| Formula | Functional | Remark | Result |
|---|---|---|---|
| hexagonal LaCu2 (0001) deposited on cubic KF (100), fit 2 | r²SCAN+rVV10 | this method failed a lab check: work of separation | separation work 0.399 J/m² |
| cubic HfO2 (111) deposited on orthorhombic Cu3AsS4 (010) | r²SCAN+rVV10 | - | separation work 0.74 J/m²; shortest interatomic distance across the interface 2.07 angstrom; interfacial dipole energy -0.25 eV |
| cubic LaSn3 (111) deposited on cubic Na2S (111) | r²SCAN+rVV10 | this method failed a lab check: work of separation | separation work 0.39 J/m² |
| trigonal Ag2BaS2 (10-11) deposited on rhombohedral AlF3 (11-20) | r²SCAN+rVV10 | - | separation work 0.533 J/m²; shortest interatomic distance across the interface 2.40 angstrom; interfacial dipole energy -2.54 eV |
| Fm-3m BaO(100) on Pmc21 AlInN2(100) [wurtzite (11-20)] | r²SCAN+rVV10 | - | separation work 2.04 J/m²; shortest interatomic distance across the interface 1.87 angstrom; interfacial dipole energy -4.39 eV |
| hexagonal BeO (10-10) deposited on cubic SrSe (100) | r²SCAN+rVV10 | - | separation work 1.14 J/m²; shortest interatomic distance across the interface 2.43 angstrom; interfacial dipole energy 0.911 eV |
| cubic Rh (100) deposited on tetragonal WO3 (001) | r²SCAN+rVV10 | this method failed a lab check: work of separation | separation work 1.06 J/m² |
| trigonal MgI2 (0001) deposited on monoclinic As2Te3 (001) | r²SCAN+rVV10 | - | separation work 0.213 J/m²; shortest interatomic distance across the interface 3.65 angstrom; interfacial dipole energy -0.194 eV |